DFT results

With PET-OMat-S (machine-learned potential), we obtain for antifluorite Mg2Si a unit cell volume (12 atoms) of 258.0 Å³. Calculations on Sr2In6Si in No. 164 with r2SCAN meta-GGA yield a unit cell volume of 244.4 Å³ and a number of atoms in the cell of 9. Calculations on paraelectric SnPS3 with DFT (PBE) yield a unit cell volume (Z = 4) of 485.4 Å³ and a volume per atom of 24.27 Å³. Calculations on Zr4CAs2N in P-3m1 with r2SCAN meta-GGA yield a unit cell volume (Z = 1) of 129.4 Å³. Calculations on Pd2HfGa in Fm-3m with vdW-DF3-opt2 yield a unit cell volume (16 atoms) of 259.5 Å³. With GFN1-xTB (tight binding), we obtain for SnSi11 in P3m1 a unit cell volume (Z = 1) of 272.0 Å³ and a volume per atom of 22.67 Å³. Calculations on Ni3Fe3Se5S3 in No. 8 with r2SCAN meta-GGA yield a unit cell volume (28 atoms) of 507.6 Å³. With PBE+D3, we obtain for wurtzite GaSb a unit cell volume (Z = 2) of 118.6 Å³ and a volume per atom of 29.65 Å³. Calculations on KScHf2O6 in P4/mmm with MACE-MPA-0 (machine-learned potential) yield a unit cell volume of 134.9 Å³ and a number of atoms in the cell of 10. Calculations on Pb2SeS in No. 123 with SevenNet-0 (machine-learned potential) yield a unit cell volume of 114.3 Å³, a number of formula units Z of 1 and a volume per atom of 28.57 Å³. Calculations on LuVCd in No. 42 with DFT (PBEsol) yield a unit cell volume (12 atoms) of 244.2 Å³. With DFT-LDA, we obtain for ZrB12 in Fm-3m a unit cell volume (Z = 4) of 390.3 Å³ and a volume per atom of 7.506 Å³. Calculations on Nb4Se3S5 in No. 8 with BEEF-vdW yield a unit cell volume of 526.1 Å³, a number of formula units Z of 2 and a volume per atom of 21.92 Å³. With DFT (PBEsol), we obtain for AuCd5 in No. 189 a unit cell volume (Z = 1) of 116.8 Å³. Calculations on V4Au in No. 87 with DFT (PBEsol) yield a unit cell volume of 136.6 Å³, a number of atoms in the cell of 10 and a volume per atom of 13.66 Å³. Calculations on FePt4 in No. 87 with PET-OMat-S (machine-learned potential) yield a unit cell volume of 150.3 Å³, a number of atoms in the cell of 10 and a volume per atom of 15.03 Å³.